Calculated properties

Formula, Space group, System, Functional, Remark, Result
Ga2Te5, "Cmc2_1, #36", conduction electrons, HSE06 with spin–orbit coupling, -, Seebeck coefficient α for a doping density of 1e+18/cm³ at 300 K -544 μV/K; Seebeck coefficient α for a doping density of 1e+19/cm³ at 300 K -347 μV/K; Seebeck coefficient α for a doping density of 1e+20/cm³ at 300 K -157 μV/K; Seebeck coefficient α for a doping density of 1e+21/cm³ at 300 K -14 μV/K
Y3Mg3Zn2Al, P-62m, -, r2SCAN, -, magnitude of C_Q(Al) 3.05 MHz; highest nuclear quadrupole resonance frequency of aluminum 0.915 MHz
RuAs, "Pnma, #62", -, r2SCAN, -, bulk modulus B_0 188 GPa
LaY3O6 (111), "Ia-3, #206", "outermost layer 3 O, subsurface 6 O, from the bulk band edges", r2SCAN, -, surface ionisation energy 5.73 eV
hilgardite-type Ca2B5O9Br, -, -, r²SCAN shifted to the HSE06 gap, -, refractive index n (λ → ∞) 1.65; electronic dielectric constant 2.71; optical constant n at 589 nm 1.66; long-wavelength refractive-index anisotropy 0.009; birefringence at a wavelength of 589 nm 0.009; ν_d 66
amorphous Al62Y25Sr13 oxide, -, -, r²SCAN+rVV10, a learned potential made the glass, amorphous limit of thermal conductivity (Cahill–Pohl) at 300 K 1.1 W/m-K; high-temperature amorphous limit of thermal conductivity (Cahill–Pohl) 1.3 W/m-K; longitudinal elastic wave speed 6.11 km/s; v_T 3.31 km/s
cubic CdS (100) grown on NaBr (100), -, -, r²SCAN+rVV10, -, W_sep 0.534 J m⁻²; minimum interfacial distance 2.83 Å; dipole-induced potential shift at the interface 0.698 eV
TlGaSe2, "I4/mcm, #140", -, r²SCAN with spin–orbit coupling, "The undoped crystal's own electrons and holes change the coefficient by 10 μV/K or more up to 10¹⁸ per cm³ at 600 K and up to 10¹⁹ at 900 K, and the second set's often at heavier doping and lower temperature too. Those values hang on the gap, and on giving electrons and holes the same relaxation time. r2SCAN usually makes a gap too narrow. HSE06 gives these bands a gap of 0.73 eV", intrinsic σ/τ at 300 K 3.4e-05 ×10¹⁸ per Ω m s; intrinsic σ/τ at 600 K 0.020 ×10¹⁸ per Ω m s; intrinsic σ/τ at 900 K 0.22 ×10¹⁸ per Ω m s
Pd5AgSe, P4/mmm, -, r2SCAN, -, Wulff-averaged surface energy 1.09 J m⁻²; Wulff shape flatness 1.37; crystal elongation from the Wulff construction 1; equilibrium crystal shape (ECS) sphericity Ψ 0.93; formation energy E_f of 5 nm NPs -0.002 eV atom⁻¹
PbTi2O6, "C2/m, #12", -, HSE06, -, "lattice thermal conductivity along the a axis at 300 K from the Boltzmann transport equation with HSE06 4.68 W/m-K; lattice thermal conductivity along the b axis at 300 K from the Boltzmann transport equation with HSE06 6.79 W/m-K; phonon thermal conductivity along c at 300 K from Boltzmann transport calculations with the HSE06 hybrid functional 4.89 W/m-K; mean free path above which phonons carry half of the heat at 300 K (Boltzmann transport, HSE06) 17.4 nm; HSE06-BTE average κ_lat at 300 K with no isotope scattering 5.42 W/m-K; HSE06-BTE ratio of four-phonon to total scattering for heat-conducting modes at T = 300 K 6.7 %"
YInN2, P3m1, -, r2SCAN, -, heat of formation -0.93 eV atom⁻¹
ZrZnSn2, "P4/mmm, #123", on the lattice of ZrZnAl2, HSE06, -, density of states within about 0.2 eV of the Fermi energy 0.379 states/eV per atom; average Fermi velocity 7.878 10⁵ m/s